Simulation summary

When ZnAlSbTe (Pca2<sub>1</sub>, No. 29) is calculated with r2SCAN, the volume of the conventional unit cell is 464.3 Å³ and the number of formula units Z is 4.
When Ca8Ir (Fm-3m) is calculated with r2SCAN, the volume of the conventional unit cell (36 atoms) is 1414 Å³ and the volume per atom is 39.27 Å³.
When BaIn<sub>2</sub>Sn<sub>4</sub> (Cc, No. 9) is calculated with PBE, the cell volume is 1016 Å³, the number of formula units Z is 4 and the volume per atom is 36.27 Å³.
We ran r2SCAN+D4 on B<sub>15</sub>AsSe<sub>16</sub> (Cm, No. 8) and found that its volume of the unit cell is 1084 Å³ and its number of atoms in the cell is 64.
We ran PBEsol on 15R-zinc sulphide and found that its cell volume V (hexagonal axes) is 576.5 Å³ and its number of formula units Z is 15.
When Al<sub>3</sub>B<sub>2</sub>P<sub>3</sub>As<sub>2</sub> (R3m, No. 160) is calculated with r2SCAN, the volume of the unit cell (hexagonal axes) is 534.6 Å³, the number of atoms in the cell is 30 and the volume per atom is 17.82 Å³.
When SnGeSi (C2/m, No. 12) is calculated with PET-OMAD-S (machine-learned potential), the conventional cell volume (Z = 4) is 302.6 Å³ and the volume per atom is 25.22 Å³.
We ran PET-OMat-S (machine-learned potential) on Cd<sub>3</sub>HgZn<sub>2</sub>Te<sub>6</sub> (P3m1, No. 156) and found that its conventional cell volume is 409.8 Å³ and its number of atoms in the cell is 12.
When GeSi<sub>3</sub>O<sub>8</sub> (C2, No. 5) is calculated with AM05, the unit cell volume is 326.3 Å³ and the number of formula units Z is 2.
When IrSn2 (Fm-3m) is calculated with HSE06, the volume of the unit cell is 255.4 Å³ and the number of formula units Z is 4.
We ran r2SCAN on Er<sub>5</sub>TlGa<sub>2</sub> (I4/mcm, No. 140) and found that its volume of the unit cell (Z = 4) is 818.9 Å³ and its volume per atom is 25.59 Å³.
When TiSnO<sub>4</sub> (I4<sub>1</sub>md, No. 109) is calculated with HSE06, the conventional cell volume (24 atoms) is 268.1 Å³.
When ZrCu<sub>2</sub> (P6/mmm, No. 191) is calculated with r2SCAN, the unit cell volume is 45.39 Å³ and the number of formula units Z is 1.
When CoPt (P6<sub>3</sub>/mmc, No. 194) is calculated with r2SCAN, the cell volume (Z = 2) is 53.72 Å³ and the volume per atom is 13.43 Å³.
When Cs<sub>2</sub>CdSn<sub>3</sub>Se<sub>8</sub> (P2<sub>1</sub>2<sub>1</sub>2<sub>1</sub>, No. 19) is calculated with r2SCAN+rVV10, the unit cell volume is 1872 Å³ and the number of formula units Z is 4.
When HgCdSeTe (Pmm2, No. 25) is calculated with SCAN, the unit cell volume (4 atoms) is 126.7 Å³.